First-principles data

PBEsol predicts that tetragonal Cd6SeTe5 (space group P-4m2) (remark: doubtful) has an average ε∞ of 9.054, a lattice thermal conductivity at 300 K, averaged over x, y and z of 4.537 W m-1 K-1, a lattice thermal conductivity perpendicular to the c axis at 300 K of 4.697 W m-1 K-1, a c-axis lattice thermal conductivity at 300 K of 4.218 W m-1 K-1, a direction-averaged lattice contribution to the thermal conductivity at 300 K with every element isotopically pure of 4.607 W m-1 K-1 and a directionally averaged long-wavelength refractive index of 3.009.